DFT results

At the PBEsol+DMFT at 600 K with U = 4 eV and a fixed double counting, paramagnetic level, Co2 Ni1 (Pnma) (u: 4.0, double counting: fixed, kelvin: 600) shows a DMFT-calculated electronic gap of the paramagnet of 0.0 eV, a DFT+DMFT mass enhancement factor of 1.7, a DMFT-calculated electronic heat capacity coefficient per f.u. of 42.3 mJ/(mol K²), a largest screened local moment along one axis from paramagnetic DMFT of 0.8 μB and a maximum instantaneous local moment along a single axis (DMFT) of 1.62 μB.